DFT results

r2SCAN+U predicts that Rb3CrF6 (Fm-3m, No. 225) has a magnetic moment of 3.0 μB per formula unit.
DFT-r2SCAN predicts that K2Cu(CO3)2 (Fdd2) has a net moment per formula unit of 1.00 μB.
DFT-r2SCAN gives TiV3O8 (Pmmm) (remark: another spin order may be lower) a magnetic moment of 3.0 μB/formula unit.
r2SCAN+rVV10 predicts that BiHgO2Cl (Cmcm, No. 63) has a total magnetic moment per formula unit of 0.00 μB.
r2SCAN+U gives GaCrO3 (R-3, No. 148) a magnetic moment of 0.00 μB/formula unit.
PBE0 predicts that B2 cadmium(II) oxide has a net magnetisation of 0.00 μB per formula unit.
DFT (LDA) predicts that Fe7Pt (Pmmm, No. 47) (remark: another spin order may be lower) has a net moment of 18.16 μB/formula unit.
r2SCAN+rVV10 predicts that zinc-blende calcium monotelluride has a total magnetic moment per formula unit of 0.00 μB.
revPBE+D3 predicts that lithium nickel phosphate (Pnma, No. 62) (remark: D3 may have made this false; in its own antiferromagnetic order) has a magnetic moment of 0.00 μB per formula unit.
DFT-r2SCAN gives Li2Al5H (I-4m2, No. 119) a total magnetic moment of 0.00 μB per formula unit.
DFT-r2SCAN gives α-ErAlB4 (remark: 4f moments left out) a magnetic moment of 0.00 μB per formula unit.
DFT-r2SCAN gives CaNiO2 (P4/mmm, No. 123) (remark: another spin order may be lower) a total spin moment of 0.59 μB/formula unit.
r2SCAN+rVV10 predicts that ScF3 (Pm-3m) has a total spin moment of 0.00 μB per formula unit.
vdW-DF-cx gives L12 Fe3Ga (Pm-3m) a net magnetic moment of 6.86 μB per formula unit.
DFT-r2SCAN gives Co2ScO2(BO3) (Pbam, No. 55) (remark: the magnetic order is undecided) a magnetic moment of 0.00 μB/formula unit.
DFT-r2SCAN gives ThPt3Ge (P4mm) a total spin moment per formula unit of 0.00 μB.
HSEsol gives Ba2CaTeO6 (Fm-3m) a net magnetisation of 0.00 μB per formula unit.
MVS predicts that Co6BPb2 (P-62m, No. 189) (remark: another spin order may be lower) has a magnetic moment per formula unit of 8.09 μB.
r2SCAN+rVV10 predicts that NaTaWN4 (P-1) has a magnetic moment per formula unit of 0.00 μB.
r2SCAN+rVV10 gives Ta2BS2 (P-3m1, No. 164) a total magnetic moment of 0.00 μB/formula unit.
r2SCAN+rVV10 gives MoTeSe (Pnnm, No. 58) a total spin moment of 0.00 μB/formula unit.
DFT-r2SCAN predicts that MgNb2O4 (Pmma, No. 51) has a total magnetic moment of 0.00 μB/formula unit.
DFT-r2SCAN gives Cu2CdIn2Se5 (C2221, No. 20) a net moment of 0.00 μB/formula unit.
r2SCAN+rVV10 gives Hf2SnO6 (Pca21, No. 29) a total spin moment of 0.00 μB/formula unit.
DFT-PBEsol gives MnGeSe3 (R3, No. 146) (remark: not the ground state) a magnetic moment per formula unit of 0.01 μB.
DFT-PBEsol gives TaCoAs2 (Pnma, No. 62) a magnetic moment of 0.00 μB per formula unit.
DFT-r2SCAN gives Co3RuNi4Si4 (Cm, No. 8) (remark: another spin order may be lower) a total spin moment of 4.12 μB/formula unit.
DFT-HSE06 predicts that LiFe(O2)2 (P42/n, No. 86) has a magnetic moment per formula unit of 0.00 μB.
DFT-r2SCAN gives Ni3Cu (R-3m, No. 166) a total spin moment per formula unit of 1.75 μB.
DFT-r2SCAN gives TiVCrFe (P4mm, No. 99) a total magnetic moment per formula unit of 1.17 μB.
DFT-r2SCAN gives Sm3Hg5 (Cmcm) (remark: 4f moments left out) a net moment of 0.00 μB/formula unit.
MS2 gives B2 MnRh (remark: other calculations of this phase find no net moment) a magnetic moment per formula unit of 4.10 μB.